DFT results

We ran PBE+D3 on Cu3Au-type HfRh₃ and found that its net spin moment is 0.0 μ_B/atom.